Sc-Sn compound ScSn$_5$ [Cmcm], wavelength: 633, thickness: 10 by PBEsol, from the optical spectrum → plasma energy of the free electrons 5.85 eV